| Compound | Space group | System | Functional | Remark | Result |
|---|---|---|---|---|---|
| Mg14FeCrO16 | Pmmm, #47 | - | r2SCAN+U | - | n(Fe 3d) per atom summed over filled states 6.2; occupied Fe 3d band center relative to the valence band maximum -4.98 eV; n(Cr 3d) per atom summed over filled states 4.5; occupied Cr 3d band center relative to the valence band maximum -2.69 eV; n(O 2p) per atom summed over filled states 5.5; occupied O 2p band center relative to the valence band maximum -5.68 eV |
| amorphous SiO2/HfO2 with an oxide layer of Nd | - | - | DFT (r2SCAN) | a learned potential made the glass | increase in stack thickness 2.70 Å; formation energy per cation from the crystalline oxide -0.358 eV |
| CaZr2TeO8 | Cmmm, #65 | Ca antisite on the Zr site (CaZr) | r2SCAN with HSE06 band edges | - | number of unpaired electrons (q = 0) 0.00; number of unpaired electrons (q = -1) 1; number of unpaired electrons (q = -2) 0.00 |
| Sn4AsTe3 | P4/mmm, #123 | - | r2SCAN+rVV10 | - | occupied As 4p band centre relative to E_F -2.55 eV; n(Te 5s) per atom summed over filled states 1.8; occupied Te 5s band centre relative to E_F -11.48 eV; n(Te 5p) per atom summed over filled states 4.3; occupied Te 5p band centre relative to E_F -3.08 eV |
| Ti2PtPd | Cmmm | - | DFT-PBEsol | without LO-TO splitting | maximum zone-center phonon frequency (no LO-TO splitting) 285 cm^-1 |
| C3H6ClN3O4 | Cmc21 | - | r2SCAN+rVV10 | - | stiffness matrix element C11 29.1 GPa; stiffness matrix element C12 15.3 GPa; stiffness matrix element C13 13.2 GPa; stiffness matrix element C22 36.1 GPa; stiffness matrix element C23 12.8 GPa; stiffness matrix element C33 31.8 GPa |
| La5RuBi2 | Pnma, #62 | - | r2SCAN+rVV10 | - | DOS at the Fermi level 0.88 per eV per atom |
| MgAl2SiN4 | I-42m, #121 | Al-site Be (BeAl) | r2SCAN with HSE06 band edges | further charges may be stable | PL FWHM (300 K, electron capture, initial charge 0) 0.61 eV |
| HfZrTiNi3PdAs4 | Pm, #6 | - | DFT (r2SCAN) | - | free-carrier plasma frequency 0.95 eV; RMS Fermi velocity 2.05 ×10⁵ m/s; product of electrical resistivity ρ and carrier mean free path λ 119 ×10⁻¹⁶ Ω m²; ω_p,min 0.58 eV; largest principal plasma frequency 1.20 eV; figure of merit ρλ along the optimal transport axis 74.8 ×10⁻¹⁶ Ω m² |
| rutile germania | - | - | a calculation of effective masses (r2SCAN on HSE06's structure, without spin-orbit coupling) | - | splitting between the spin-up and spin-down valence band maxima 0.00 eV |
| ZnGaAsS | R3m, #160 | As antisite on the S site (AsS), at the defect's most favorable μ limit | r2SCAN with HSE06 band edges | - | formation energy (charge 0, Fermi level at VBM) 0.58 eV; formation energy (charge -1, Fermi level at VBM) 0.63 eV |
| Hf3Rh5 on top of 4H-SiC(000-1) | - | - | r2SCAN with HSE06 band edges | this method failed its lab check | n-type Schottky barrier height 1.25 eV; p-type Schottky barrier height 1.88 eV |
| Lu2Hf5N8 | I4/mmm, #139 | - | r2SCAN, from the optical spectrum | - | ħω_p (Drude) 5.04 eV |
| Pb2CdBr6 | P-3, #147 | - | r2SCAN+rVV10 | - | n(Pb 6s) per atom summed over filled states 2.0; occupied Pb 6s band center relative to the valence band maximum -6.41 eV; n(Pb 6p) per atom summed over filled states 1.4; n(Cd 4d) per atom summed over filled states 10; occupied Cd 4d band center relative to the valence band maximum -7.33 eV; n(Br 4p) per atom summed over filled states 5.5 |
| K2Ti(OH)6 | R-3, #148 | - | r2SCAN+rVV10 | - | nearest-neighbour bond length d(O–H) 0.96 Å; nearest-neighbour bond length d(Ti–O) 1.98 Å; nearest-neighbour bond length d(K–O) 2.68 Å |
| TaMoN | P4/nmm, #129 | dilute Si dopant | DFT (r2SCAN) | it replaces Mo; with a chemical potential of 0.0 eV for the replaced atom | solution enthalpy referenced to the pure solute element 0.99 eV |
| oxygen | P42/mnm, #136 | pressurized to 1.5 GPa | rVV10 | - | magnetization M 1.00 μ_B/atom |
| In3GaSe2S2 | R3m, #160 | uniaxial [11-20] strain of +3%, laterally clamped | PET-OMat-S+D3(BJ) (machine-learned potential) | - | lowest optical-branch frequency at the BZ center (negative for an imaginary mode) 20.65 cm^-1 |
| Ag2U3S8 | C2/m, #12 | - | r2SCAN+rVV10 | - | E_hull 75 meV atom⁻¹; E_coh 4.99 eV atom⁻¹; crystallographic density D_x 6.18 g/cm³; formation enthalpy with spin-orbit coupling -1.235 eV atom⁻¹ |
| RbCrUO6(OH)·H2O | P21/c, #14 | - | DFT (r2SCAN) | without LO-TO splitting | maximum zone-center phonon frequency (no LO-TO splitting) 3653 cm^-1 |
| rubidium hydrosulfide | P21/m, #11 | - | r2SCAN+rVV10 | - | E_hull 13 meV atom⁻¹; E_coh 3.00 eV atom⁻¹; crystallographic density D_x 2.56 g/cm³ |
| Rh3Bi | Pm-3m, #221 | - | hybrid DFT (HSE06) | - | calculated band-gap energy (incl. SOC) 0.00 eV |
| Y2Rh5ZnGe2 | P4/mbm | - | DFT (r2SCAN) | - | spectral width of the hyperbolic regime 0.00 eV; average interband dielectric loss factor ε″ over the 800–2500 nm band 41 |
| TlCuO | P41, #76 | - | r2SCAN+U | - | magnetization M 0.00 μ_B/atom |